V$_{2}$B$_{3}$ [Cmcm]
functional: r2SCAN meta-GGA
longest center-to-vertex distance in the B coordination polyhedron: 1.757 angstrom